{"compound": "C2CuNa", "space_group": "P4/mmm, tetragonal", "system": "temperature: 300 K", "method": "DFT-r2SCAN", "frequency at which the normalised accumulated lattice thermal conductivity reaches 90% [cm^-1]": 268}
{"compound": "SnS2 on Mo0.25W0.75Te2", "method": "r2SCAN+rVV10 with HSE06 band edges", "remark": "unreliable, as it has next to no gap", "electron barrier from the bottom layer into the top layer [eV]": -1.222}
{"compound": "Ge3HfMgO9", "space_group": "R-3, rhombohedral", "method": "DFT-r2SCAN", "mass density [g/cm3]": 6.62, "energy relative to competing phases [meV atom⁻¹]": 26, "cohesive energy Ec [eV atom⁻¹]": 5.65}
{"compound": "N3VZn2", "space_group": "Cmc21, orthorhombic", "system": "electron transport", "method": "HSE06 with spin–orbit coupling", "Seebeck coefficient α for a doping density of 1e+18/cm³ at 600 K [μV/K]": -559, "Seebeck coefficient α for a doping density of 1e+19/cm³ at 600 K [μV/K]": -362, "Seebeck coefficient α for a doping density of 1e+20/cm³ at 600 K [μV/K]": -178, "Seebeck coefficient α for a doping density of 1e+21/cm³ at 600 K [μV/K]": -60}
{"compound": "Ag2Bi2NaRb3", "space_group": "Pm, monoclinic", "method": "r2SCAN shifted to the HSE06 gap with spin–orbit coupling", "n(589 nm) at 26° from the a axis": 2.93, "refractive index along the b axis at 589 nm": 3.72, "index of refraction at 589 nm for light polarized 39° from the c-axis": 4.25}
{"compound": "HfTi2Ni2Pd2As4", "space_group": "Pm", "system": "electrons", "method": "HSE06 with spin–orbit coupling", "Seebeck coefficient α for a doping density of 1e+18/cm³ at 900 K [μV/K]": -2, "Seebeck coefficient α for a doping density of 1e+19/cm³ at 900 K [μV/K]": -3, "Seebeck coefficient α for a doping density of 1e+20/cm³ at 900 K [μV/K]": -11, "Seebeck coefficient α for a doping density of 1e+21/cm³ at 900 K [μV/K]": -55}
{"compound": "Ca2V2O7", "space_group": "C2/m", "method": "r2SCAN+D3(BJ)", "remark": "doubtful", "average electron effective mass [m0]": 2.08}
{"compound": "Ca3OSn", "space_group": "P4/mmm, tetragonal", "method": "DFT-PBEsol", "heat of formation [eV atom⁻¹]": -1.71}
{"compound": "AuNaSe3U", "space_group": "Cmcm, orthorhombic", "method": "r2SCAN+rVV10", "average electron effective mass [m0]": 3.20}
{"compound": "NpS6Sr2U", "space_group": "P21/c, monoclinic", "method": "r2SCAN+rVV10", "6d-projected electron count per U site in the occupied bands": 2.4, "5f-projected electron count per U site in the occupied bands": 2.9, "centre of gravity of the occupied U 5f states with respect to the top of the valence band [eV]": -0.85, "6d-projected electron count per Np site in the occupied bands": 2.3, "5f-projected electron count per Np site in the occupied bands": 3.9, "centre of gravity of the occupied Np 5f states with respect to the top of the valence band [eV]": -1.34}
{"compound": "a-Nb–Si–La–O (19.4 at.% Nb, 7.4 at.% Si, 4 at.% La and 69.2 at.% O)", "method": "r2SCAN+rVV10", "remark": "a learned potential made the glass", "glass-limit thermal conductivity at 300 K from Cahill's formula [W/m·K]": 0.80, "Cahill–Pohl κ_min(T → ∞) [W/m·K]": 0.87, "longitudinal sound speed cL [km/s]": 4.52, "transverse elastic wave velocity [km/s]": 2.44}
{"compound": "GeO8Ti3", "space_group": "P2/m, monoclinic", "method": "r2SCANh", "low-frequency dielectric constant": 98.8}
{"compound": "AuCdCs2I", "space_group": "P4/nmm, tetragonal", "system": "pressure: 6 GPa", "method": "DFT-PBEsol", "lowest zone-centre optic mode frequency (negative when imaginary) [cm^-1]": 17.94}
{"compound": "CuAu2TaTe4", "space_group": "P-42m", "system": "temperature: 600, carriers: electrons, doping: 19", "method": "DFT-r2SCAN", "AMSET electron mobility along the second-best axis at 600 K [cm²/(V s)]": 15, "relative contribution of polar optical phonons to electron scattering in the pure crystal at 600 K [%]": 86, "polar optical phonon scattering rate of electrons in the pure crystal at 600 K [per ps]": 55.2, "μn from AMSET at 600 K and 10¹⁹ electrons/cm³ [cm²/(V s)]": 12, "AMSET n-type conductivity at 600 K for n = 10¹⁹ cm⁻³ [S/cm]": 20, "AMSET-calculated best-axis power factor (PF) at 600 K, maximized over electron concentration [μW/(cm K²)]": 30.2}
{"compound": "Ta2V3W", "space_group": "R-3m, rhombohedral", "system": "-2% biaxial strain parallel to (11-20)", "method": "DFT (LDA)", "remark": "doubtful: the average over energy may be far from the value at the Fermi level itself, and can even change the other way", "average DOS within approximately ±0.2 eV of the Fermi level [states/eV per atom]": 0.558}
{"compound": "C6H16Al2Cl4N2", "space_group": "P-1, triclinic", "system": "uniaxial strain ∥ [010]: -1%", "method": "HSE06+BSE", "ground-state direct-exciton binding energy [eV]": 1.703, "EX (lowest bright state) [eV]": 5.825, "RI at 589 nm (incl. excitons)": 1.695}
{"compound": "AlBe4Np2Si3", "space_group": "P-4m2, tetragonal", "method": "DFT-r2SCAN", "unscreened intraband plasma energy [eV]": 3.56, "smallest eigenvalue of the unscreened plasma frequency tensor [eV]": 2.56, "lowest bulk plasmon energy [eV]": 16.76, "solar absorptance αs (opaque) [%]": 46, "T_lum (film thickness 10 nm) [%]": 25, "width of the hyperbolic frequency range [eV]": 0.00}
{"compound": "AsCs2F5", "space_group": "I4mm, tetragonal", "method": "DFT-r2SCAN", "remark": "doubtful", "directional harmonic mean hole mass ⟨1/mh*⟩⁻¹ [m0]": 8.028}
{"compound": "CaY2Ni4In2", "space_group": "C2/m", "method": "DFT-r2SCAN", "5p-projected electron count per In site in the occupied bands": 2.7, "occupied In 5p band center relative to the Fermi level [eV]": -2.59}
{"compound": "Rh2Si2Y", "space_group": "P4/nmm, tetragonal", "method": "DFT-r2SCAN", "G-modulus [GPa]": 59.3, "E [GPa]": 159, "Poisson's ratio ν": 0.34, "mass density [g/cm3]": 7.11, "bulk modulus under hydrostatic loading [GPa]": 168, "AU": 0.02}
{"compound": "a-GeSbSe (atomic ratio Ge:Sb:Se = 28:17:55)", "method": "r2SCAN+rVV10", "remark": "a learned potential made the glass", "clamped-ion relative permittivity": 10.5, "static dielectric constant (electronic + ionic)": 22.5}
{"compound": "B2FeMo2", "space_group": "P4/mbm, tetragonal", "system": "neutral missing B atom, B-rich conditions", "method": "DFT-r2SCAN", "unrelaxed E_form [eV]": 1.77, "ΔM_net [μB]": 0.2}
{"compound": "Sr3Te4O11", "space_group": "P-1", "method": "DFT-r2SCAN", "electronic dielectric constant": 3.71, "ionic dielectric constant ε_ion": 10.9, "optical index n": 1.93, "birefringence δ": 0.191, "sub-gap reflectivity R": 0.100, "electronic polarizability [Å³ per formula unit]": 34.2}
{"compound": "GeAs2Te4", "space_group": "R-3m", "system": "+2.4% biaxial strain in the (0001) plane", "method": "r2SCAN+rVV10+SOC", "remark": "doubtful", "strain energy [meV atom⁻¹]": 9.049}